Formula & Symmetry & Theory & Remark & Result \\
\hline
Zr$_{3}$MoPt$_{2}$Si$_{3}$ & No. 38 & r2SCAN & - & conventional cell volume 297.2 Å³; number of atoms in the cell 18 \\
TiW2ReS8 & Pmm2 & PBE+D3(BJ) & - & conventional cell volume (12 atoms) 206.7 Å³ \\
GdCrF6 & Fm-3m & r²SCAN+U & - & conventional cell volume 561.0 Å³; number of formula units Z 4; volume per atom 17.53 Å³ \\
Ti$_{3}$VPd$_{8}$ & No. 12 & PBEsol & doubtful: it relaxed to a cell whose proportions differ from the given one's by over 8% & conventional cell volume (Z = 2) 348.7 Å³ \\